ScGeH in No. 63, element: H; a learned potential, harmonic, on a structure that the potential relaxed and DFT didn't; edge ratio ν_high/ν_low of the lowest-lying vibrational band gap predicted by an ML potential (1 for a gapless spectrum) 2.5; MLIP zero-point energy E_ZPE 78.1 meV atom⁻¹; S_vib (298 K, MLIP) 64.2 J/(mol K); MLIP-predicted mean hydrogen phonon frequency 896 cm-1; one-dimensional root-mean-square displacement of hydrogen at 298 K (MLIP) 0.149 angstrom